r²SCAN predicts that Hf1 N4 Ta1 Ti2 (space group P2/m, No. 10) has a states at the Fermi level of 0.41 per eV per atom. r²SCAN gives Ir2 Nb1 Rh6 (space group C2/m, No. 12) a states at the Fermi level of 1.03 per eV per atom.